Simulation summary

* La2Mg3Co2Al (Cm): DFT (r2SCAN) second-order elastic constant C46 3.9 GPa
* C22H22Cl2S2 (P-1): r2SCAN+rVV10 second-order elastic constant C11 21.3 GPa, second-order elastic constant C12 12.0 GPa, second-order elastic constant C13 10.1 GPa, second-order elastic constant C22 18.0 GPa, second-order elastic constant C23 12.5 GPa, second-order elastic constant C33 16.8 GPa
* AlPSe (C2/m): r2SCAN+rVV10 second-order elastic constant C46 -7.0 GPa
* Sn3Ir4Ba2Sb (P-4m2): DFT (r2SCAN) second-order elastic constant C11 156 GPa, second-order elastic constant C12 79.8 GPa, second-order elastic constant C13 89.2 GPa, second-order elastic constant C33 147 GPa, second-order elastic constant C44 42.0 GPa, second-order elastic constant C66 27.4 GPa
* SnPd4Sc (C2/m): DFT (r2SCAN) second-order elastic constant C44 54.8 GPa, second-order elastic constant C55 31.3 GPa, second-order elastic constant C66 61.7 GPa, second-order elastic constant C15 7.1 GPa, second-order elastic constant C25 5.4 GPa, second-order elastic constant C35 -2.4 GPa
* SnInMg4 (P4/mmm): DFT (r2SCAN) second-order elastic constant C11 71.1 GPa, second-order elastic constant C12 26.0 GPa, second-order elastic constant C13 29.6 GPa, second-order elastic constant C33 69.0 GPa, second-order elastic constant C44 33.2 GPa, second-order elastic constant C66 22.9 GPa
* ZrMg6Y (P4/mmm): DFT (r2SCAN) second-order elastic constant C11 67.4 GPa, second-order elastic constant C12 35.7 GPa, second-order elastic constant C13 40.9 GPa, second-order elastic constant C33 62.5 GPa, second-order elastic constant C44 48.3 GPa, second-order elastic constant C66 44.9 GPa
* Ag2P3 (C2/m): DFT (r2SCAN) second-order elastic constant C11 158 GPa, second-order elastic constant C12 40.8 GPa, second-order elastic constant C13 50.1 GPa, second-order elastic constant C22 147 GPa, second-order elastic constant C23 66.7 GPa, second-order elastic constant C33 85.6 GPa
* CoNi2Sb (P4/mmm): DFT (r2SCAN) second-order elastic constant C11 271 GPa, second-order elastic constant C12 144 GPa, second-order elastic constant C13 120 GPa, second-order elastic constant C33 305 GPa, second-order elastic constant C44 87.3 GPa, second-order elastic constant C66 111 GPa
* SrP3 (C2/m): DFT (r2SCAN) second-order elastic constant C46 9.6 GPa
* C18H15FO (Pc): r2SCAN+rVV10 second-order elastic constant C11 18.7 GPa, second-order elastic constant C12 9.7 GPa, second-order elastic constant C13 13.4 GPa, second-order elastic constant C22 20.0 GPa, second-order elastic constant C23 9.7 GPa, second-order elastic constant C33 16.0 GPa
* Ga3Ru2Ba (Cmcm): DFT (r2SCAN) second-order elastic constant C44 71.6 GPa, second-order elastic constant C55 36.6 GPa, second-order elastic constant C66 31.1 GPa
* BiRhBaSb (Cmcm): r2SCAN+rVV10 second-order elastic constant C44 26.0 GPa, second-order elastic constant C55 26.7 GPa, second-order elastic constant C66 25.6 GPa
* RhSi3P3 (P21): DFT (r2SCAN) second-order elastic constant C11 280 GPa, second-order elastic constant C12 38.6 GPa, second-order elastic constant C13 69.8 GPa, second-order elastic constant C22 298 GPa, second-order elastic constant C23 53.4 GPa, second-order elastic constant C33 285 GPa
* InHg10Ba3 (Immm): DFT (r2SCAN) second-order elastic constant C44 12.8 GPa, second-order elastic constant C55 4.1 GPa, second-order elastic constant C66 12.8 GPa
* HfEuSi2O7 (C2): DFT (r2SCAN) second-order elastic constant C46 25.8 GPa
* KTlMg2F6 (P4/mmm): DFT (r2SCAN) second-order elastic constant C11 137 GPa, second-order elastic constant C12 50.3 GPa, second-order elastic constant C13 50.0 GPa, second-order elastic constant C33 136 GPa, second-order elastic constant C44 48.3 GPa, second-order elastic constant C66 49.1 GPa
* OsTa2B2 (P4/mnc): DFT (r2SCAN) second-order elastic constant C11 595 GPa, second-order elastic constant C12 157 GPa, second-order elastic constant C13 238 GPa, second-order elastic constant C33 450 GPa, second-order elastic constant C44 200 GPa, second-order elastic constant C66 193 GPa
* Rh2SnAs (P21/m): DFT (r2SCAN) second-order elastic constant C46 10.3 GPa
* Co2GeO3 (P-1): r2SCAN+U second-order elastic constant C44 42.3 GPa, second-order elastic constant C55 43.1 GPa, second-order elastic constant C66 35.8 GPa, second-order elastic constant C14 8.0 GPa, second-order elastic constant C15 -5.0 GPa, second-order elastic constant C16 -3.8 GPa
* NbTaBaS6 (P3): r2SCAN+rVV10 and r2SCAN second-order elastic constant C11 85.2 GPa, second-order elastic constant C12 37.9 GPa, second-order elastic constant C13 12.8 GPa, second-order elastic constant C33 37.1 GPa, second-order elastic constant C44 6.8 GPa, second-order elastic constant C14 0.4 GPa
* CoO2F2 (P2/c): r2SCAN+U+rVV10 second-order elastic constant C46 -1.5 GPa
* Ga4PdRu3 (Pmmm): DFT (r2SCAN) second-order elastic constant C44 104 GPa, second-order elastic constant C55 95.6 GPa, second-order elastic constant C66 108 GPa
* Sn3GaCa4 (Pmm2): DFT (r2SCAN) second-order elastic constant C44 19.3 GPa, second-order elastic constant C55 30.3 GPa, second-order elastic constant C66 36.4 GPa
* VCr2Pt9 (P4/mmm): DFT (r2SCAN) second-order elastic constant C11 351 GPa, second-order elastic constant C12 192 GPa, second-order elastic constant C13 191 GPa, second-order elastic constant C33 350 GPa, second-order elastic constant C44 114 GPa, second-order elastic constant C66 123 GPa
* ZnCu2Mg3Y3 (P-62m): DFT (r2SCAN) second-order elastic constant C11 88.2 GPa, second-order elastic constant C12 39.8 GPa, second-order elastic constant C13 54.5 GPa, second-order elastic constant C33 77.7 GPa, second-order elastic constant C44 44.5 GPa
* Ga9Ir2Sr (P6/mmm): DFT (r2SCAN) second-order elastic constant C11 175 GPa, second-order elastic constant C12 94.9 GPa, second-order elastic constant C13 44.2 GPa, second-order elastic constant C33 121 GPa, second-order elastic constant C44 49.3 GPa
* Al3Pt2Rh (P4/mmm): DFT (r2SCAN) second-order elastic constant C11 239 GPa, second-order elastic constant C12 180 GPa, second-order elastic constant C13 200 GPa, second-order elastic constant C33 225 GPa, second-order elastic constant C44 94.5 GPa, second-order elastic constant C66 90.0 GPa
* WK2O3S (C2/m): DFT (r2SCAN) (remark: elastically unstable) second-order elastic constant C11 48.6 GPa, second-order elastic constant C12 16.6 GPa, second-order elastic constant C13 19.0 GPa, second-order elastic constant C22 51.3 GPa, second-order elastic constant C23 11.9 GPa, second-order elastic constant C33 47.9 GPa
* LaPdSbO6 (P312): DFT (r2SCAN) second-order elastic constant C11 249 GPa, second-order elastic constant C12 132 GPa, second-order elastic constant C13 105 GPa, second-order elastic constant C33 176 GPa, second-order elastic constant C44 59.5 GPa, second-order elastic constant C15 -19.6 GPa
* Ba6BiSb2P (P21/c): r2SCAN+rVV10 second-order elastic constant C11 37.3 GPa, second-order elastic constant C12 23.6 GPa, second-order elastic constant C13 17.2 GPa, second-order elastic constant C22 55.4 GPa, second-order elastic constant C23 17.8 GPa, second-order elastic constant C33 28.8 GPa
* AuCuO2 (C2/m): DFT (r2SCAN) second-order elastic constant C44 47.1 GPa, second-order elastic constant C55 11.4 GPa, second-order elastic constant C66 14.4 GPa, second-order elastic constant C15 -1.0 GPa, second-order elastic constant C25 3.4 GPa, second-order elastic constant C35 4.9 GPa